Simulation summary

Calculations on C₈H₈BiCl₃N₄ (space group P1̄) with r2SCAN+rVV10 yield an electric field gradient (EFG) Vzz at bismuth nuclei of 19.9 ×10²¹ V/m², a ηQ(Bi) of 0.35, an unsigned quadrupole coupling constant (QCC) of Bi of 203 MHz and a highest-frequency Bi NQR line of 33.4 MHz. With DFT (r2SCAN), we obtain for BeZnSn₂As₄ (space group I4̄) an electric field gradient (EFG) Vzz at beryllium nuclei of -0.026 ×10²¹ V/m², a ηQ(Be) of 0.00, an unsigned quadrupole coupling constant (QCC) of Be of 0.033 MHz, a highest-frequency Be NQR line of 0.017 MHz, an electric field gradient (EFG) Vzz at zinc nuclei of -0.95 ×10²¹ V/m² and a ηQ(Zn) of 0.00. Calculations on MgZr₂Pd₃ (space group P4/mmm) with DFT (r2SCAN) yield an electric field gradient (EFG) Vzz at magnesium nuclei of -0.06 ×10²¹ V/m², a ηQ(Mg) of 0.00, an unsigned quadrupole coupling constant (QCC) of Mg of 0.291 MHz, a highest-frequency Mg NQR line of 0.087 MHz, an electric field gradient (EFG) Vzz at zirconium nuclei of -1.00 ×10²¹ V/m² and a ηQ(Zr) of 0.00. With DFT (r2SCAN), we obtain for GdAgOSe (space group P4bm) an electric field gradient (EFG) Vzz at silver nuclei of 7.29 ×10²¹ V/m², a ηQ(Ag) of 0.91, an electric field gradient (EFG) Vzz at oxygen nuclei of 0.48 ×10²¹ V/m², a ηQ(O) of 0.03, an unsigned quadrupole coupling constant (QCC) of O of 0.299 MHz and a highest-frequency O NQR line of 0.090 MHz.